Calculated properties

compound  symmetry  system  theory  max. power factor/τ (T = 300 K) [×10¹⁰ W/(m K² s)]  max. power factor/τ (T = 600 K) [×10¹⁰ W/(m K² s)]  max. power factor/τ (T = 900 K) [×10¹⁰ W/(m K² s)]
Cs3As5O9  P31m  electrons as charge carriers  HSE06 with spin–orbit coupling  3.6  9.9  16
Y(NH3)(BH4)3  Cmc21  electrons as charge carriers  r2SCAN with spin–orbit coupling  9.5  19  27